Computed values

tetragonal ZrTaIr2 in P4/mmm
functional: optB88-vdW
remark: doubtful: it includes the strain energy of another functional's geometry
formation energy: -0.71 eV per atom

InSnS2 in R-3m
functional: r2SCAN+rVV10
formation energy: -0.47 eV per atom

tetragonal UPdAs2 in P4/nmm
functional: DFT-HSE06
remark: doubtful: it includes the strain energy of another functional's geometry
formation energy: -1.00 eV per atom

hexagonal CaNb2CN2 in P63/mmc
functional: DFT-r2SCAN
formation energy: -1.14 eV per atom

orthorhombic CaMg2Se3 in Immm
functional: DFT-PBEsol
formation energy: -1.50 eV per atom

tetragonal Sr3LaGa2Ir2As2O6 in P4mm
functional: DFT-r2SCAN
formation energy: -2.11 eV per atom

triclinic Ca48HfAl17 in P-1
functional: DFT-r2SCAN
formation energy: -0.14 eV per atom

rhombohedral MgAuZnGa in R3m
functional: DFT-r2SCAN
formation energy: -0.27 eV per atom

α-cupric molybdate
functional: r2SCAN+U
formation energy: -1.55 eV per atom

hexagonal YZrCu2Al2 in P-6m2
functional: DFT-r2SCAN
formation energy: -0.44 eV per atom

monoclinic Sr3Th2UN6 in C2/m
functional: DFT-r2SCAN
formation energy: -1.50 eV per atom

rhombohedral Na3Li3CdCl8 in R-3m
functional: DFT-r2SCAN
formation energy: -1.94 eV per atom

ScSb5O9 in Cm
functional: r2SCAN+rVV10
formation energy: -1.72 eV per atom

tetragonal Ta3Nb2Ir15 in P4/mmm
functional: DFT-r2SCAN
formation energy: -0.72 eV per atom

tetragonal YSbS in P4/nmm
functional: DFT-HSE06
remark: doubtful: it includes the strain energy of another functional's geometry
formation energy: -1.57 eV per atom

Cd2PbSSeTe in I4mm
functional: DFT-PBEsol
formation energy: -0.41 eV per atom

tetragonal YOs2GeAs in I4mm
functional: DFT-PBEsol
formation energy: -0.43 eV per atom

Sr3Fe3Nb0.4Sb0.6Si2O14 in P321, disordered solid solution
functional: r2SCAN+U
formation energy: -2.67 eV per atom

HgZn3S3Te in R3m
functional: DFT (LDA)
remark: doubtful: it includes the strain energy of another functional's geometry
formation energy: -0.58 eV per atom

trigonal HfTi3Ge2C6 in P3m1
functional: DFT-r2SCAN
formation energy: -0.09 eV per atom

monoclinic ZrPt2S2Se4 in Cm
functional: BEEF-vdW
formation energy: -0.70 eV per atom

Sc4Au5In in P4/mmm
functional: DFT-r2SCAN
formation energy: -0.77 eV per atom

monoclinic BiSbSe3 in C2/m
functional: mBEEF
remark: doubtful: it includes the strain energy of another functional's geometry
formation energy: -0.20 eV per atom

ScNiIn2 in Cmcm
functional: DFT-r2SCAN
formation energy: -0.45 eV per atom

KLiPdF6 in P312
functional: SevenNet-0 (machine-learned potential)
formation energy: -2.07 eV per atom

hexagonal LaHS in P63/mmc
functional: DFT-r2SCAN
formation energy: -1.85 eV per atom

monoclinic Cs2K3LiF6 in C2
functional: DFT (LDA)
formation energy: -3.10 eV per atom

monoclinic InTe (indium(II) telluride) in C2/m
functional: r2SCAN+rVV10
formation energy: -0.41 eV per atom
experiment: InTe (I4/mcm): formation enthalpy -17.2 kcal/mol (298 K)

SrAsH in P21/m
functional: DFT-r2SCAN
formation energy: -0.88 eV per atom

monoclinic MgNiP2O7 in C2
functional: r2SCAN+U
formation energy: -2.48 eV per atom

WC-type niobium(III) nitride
functional: DFT-r2SCAN
formation energy: -1.33 eV per atom
experiment: NbN (phase not stated): formation enthalpy -56.2 kcal/mol (298 K)

monoclinic ZnCdGa4O8 in C2/m
functional: DFT-HSE06
formation energy: -1.70 eV per atom